formula & symmetry & method & remark & result \\
\hline
LiRh3 & No. 44 & DFT (PBE) & - & unit-cell volume 108.4 Å³; number of formula units Z 2 \\
InGaNAs & No. 160 & MACE-MPA-0 (machine-learned potential) & - & cell volume (hexagonal axes) 233.9 Å³; number of formula units Z 3; volume per atom 19.49 Å³ \\
Ta3Ir6Cu2Au & No. 71 & MACE-MPA-0 (machine-learned potential) & - & cell volume V (24 atoms) 360.0 Å³; volume per atom 15.00 Å³ \\
CaSc4Pt5 & No. 123 & DFT (r2SCAN) & - & unit-cell volume (Z = 1) 184.0 Å³ \\
TaCd3 & Pm-3m & DFT (r2SCAN) & - & volume of the conventional unit cell 77.48 Å³; number of formula units Z 1 \\
beta-MoB & No. 63 & DFT (PBEsol) & - & cell volume V (Z = 4) 81.32 Å³ \\
Cs3YBi2S6 & No. 12 & r²SCAN+rVV10 & - & volume of the conventional unit cell 711.4 Å³; number of atoms in the cell 24 \\
MoTaTe4 & P-6m2 & optB88-vdW & - & volume of the unit cell (6 atoms) 168.9 Å³; volume per atom 28.15 Å³ \\
Sr4Zn & No. 87 & DFT (r2SCAN) & - & cell volume (Z = 2) 446.7 Å³ \\
Ti2RuS4 & No. 12 & DFT (r2SCAN) & - & unit cell volume 228.1 Å³; number of atoms in the cell 14 \\
YFeCu & Imma & DFT (PBE) & - & unit cell volume 198.2 Å³; number of formula units Z 4 \\
ScInCO & R-3m & MACE-MPA-0 (machine-learned potential) & - & unit cell volume (hexagonal axes, Z = 6) 343.6 Å³; volume per atom 14.31 Å³ \\
TaMo7 & No. 123 & HISS+SOC & - & volume of the conventional unit cell 124.9 Å³; number of formula units Z 1 \\
PrB2O4Cl & No. 2 & DFT (r2SCAN) & - & volume of the conventional unit cell 212.3 Å³; number of formula units Z 2 \\
MnCoGe & No. 62 & DFT (r2SCAN) & - & volume of the unit cell (12 atoms) 155.6 Å³ \\
ScW2Mo3 & No. 123 & DFT (r2SCAN) & - & volume of the unit cell 99.12 Å³; number of atoms in the cell 6; volume per atom 16.52 Å³ \\
Hf2Mo3Cr & No. 166 & DFT (LDA) & - & unit-cell volume (hexagonal axes, Z = 3) 294.9 Å³ \\
Rb2Pd7As4 & No. 166 & DFT (PBEsol) & - & cell volume V (hexagonal axes) 807.3 Å³; number of atoms in the cell 39; volume per atom 20.70 Å³ \\
Th2Si3Te & No. 40 & r²SCAN+rVV10 & - & volume of the conventional unit cell (24 atoms) 587.5 Å³; volume per atom 24.48 Å³ \\
Se & C2/m & MACE-MPA-0 (machine-learned potential) & doubtful: it relaxed to a cell whose proportions differ from the given one's by over 8% & cell volume V 140.8 Å³; number of atoms in the cell 6; volume per atom 23.47 Å³ \\
GeTiO4 & Cc & SevenNet-0 (machine-learned potential) & - & unit cell volume (24 atoms) 517.4 Å³ \\
Ni4Cu4Zn & No. 139 & DFT (r2SCAN) & - & unit-cell volume (Z = 2) 199.4 Å³; volume per atom 11.08 Å³ \\
MgCd4Se4S & No. 1 & PET-OMAD-S+D3(BJ) (machine-learned potential) & - & unit cell volume (10 atoms) 261.3 Å³ \\
TiSiN2O & No. 9 & DFT (PBEsol) & - & cell volume 282.3 Å³; number of atoms in the cell 20; volume per atom 14.12 Å³ \\